First-principles data

HSE run on triclinic C₃₂H₃₂N₆O₂ [P1̄] finished: calculated band gap = 3.55 eV
GGA-PBEsol run on tetragonal AgLaMg₄ [P4/mmm] finished: calculated band gap = 0.00 eV
GGA-PBEsol run on Hf2NbGa [P4/mmm], (110) surface, 12.1 Å film finished: calculated band gap = 0.00 eV
HSE run on Sr2EuSe3 [P-3m1] finished: calculated band gap = 1.47 eV
HSE run on SrAuNpTe3 [Cmcm] finished: calculated band gap = 1.00 eV
HSE run on orthorhombic Ag₂Cl₃Li [Cmc2₁] finished: calculated band gap = 3.70 eV
HSE run on In₅.₃₃₃Sc₀.₆₆₇WO₁₂ [R3̄], random alloy finished: calculated band gap = 3.93 eV
r2SCAN+rVV10 run on cubic Rb₂AgCmBr₆ [Fm3̄m] finished: calculated band gap = 2.85 eV
HSE run on orthorhombic Fr₂MgTe₂ [Ibam] finished: calculated band gap = 2.68 eV
HSE run on tetragonal BCu₂InSe₄ [I4̄] finished: calculated band gap = 1.72 eV
HSE run on C16H10BrF3N2O [P-1] finished: calculated band gap = 4.15 eV
rSCAN run on monoclinic C₄HfNbV₂ [P2/m] finished: calculated band gap = 0.00 eV
r2SCANh run on hexagonal Cd₂O₈Ti₃ [P6₃mc] finished: calculated band gap = 3.60 eV
HSE run on CaLaAsS [R3m] finished: calculated band gap = 1.17 eV
optB88-vdW run on triclinic C₃H₅N₉ [P1̄] finished: calculated band gap = 3.24 eV
r2SCAN+rVV10 run on trigonal HfS₆SnU [P3̄1c] finished: calculated band gap = 0.06 eV